Calculated properties

Be2Ge2PSbAs2 (C2) / r2SCAN / density: 4.724 g/cm^3 / mean nearest-neighbour distance: 2.272 Å / cell parameter a: 12.22 Å / lattice constant b: 5.477 Å / cell parameter along the c axis: 5.468 Å / β (conventional cell): 116.5 deg
Lu3GaO6 (R-3) / r2SCAN / density: 8.99 g/cm^3 / energy above the convex hull of competing phases: 27 meV atom⁻¹ / E_coh per atom: 6.69 eV atom⁻¹
NiAs-type ScTe / r2SCAN+rVV10 / density: 5.66 g/cm^3 / energy above the convex hull of competing phases: -16 meV atom⁻¹ / E_coh per atom: 4.72 eV atom⁻¹ / DOS at the Fermi level: 0.68 per eV per atom [measured: density = 5.65 g/cm³ (hexagonal, 298 K)]
Ni(OH)F (R3m) / r2SCAN+U+rVV10 / density: 4.08 g/cm^3 / energy above the convex hull of competing phases: 17 meV atom⁻¹